First-principles data

Task: estimate the DFT-r2SCAN result for SrMg4AgIn2 [R-3m].
Answer: E_hull 106 meV per atom, cohesive energy (E_coh) 2.24 eV per atom, D(EF) 0.27 per eV per atom, bare Sommerfeld coefficient 5.04 mJ/(mol K²) and density 4.39 g/cm3

Q: What does r²SCAN+rVV10 give for La4GdSe5 [R-3m, #166]?
A: The E_hull is 6 meV per atom, the cohesive energy (E_coh) is 5.70 eV per atom, the D(EF) is 0.58 per eV per atom, the bare Sommerfeld coefficient is 13.7 mJ/(mol K²) and the density is 6.73 g/cm3.

Task: estimate the DFT-r2SCAN result for Y2NiRuAl [Imm2, #44].
Answer: E_hull 0.0 meV per atom, cohesive energy (E_coh) 5.09 eV per atom, D(EF) 0.59 per eV per atom, bare Sommerfeld coefficient 7.00 mJ/(mol K²) and density 6.24 g/cm3

Task: estimate the r²SCAN+rVV10 result for Ca3Y3MgTe8 [R-3m, #166].
Answer: E_hull 40 meV per atom, cohesive energy (E_coh) 4.42 eV per atom, D(EF) 0.23 per eV per atom, bare Sommerfeld coefficient 8.1 mJ/(mol K²), density 4.98 g/cm3 and E_form (SOC) -1.643 eV per atom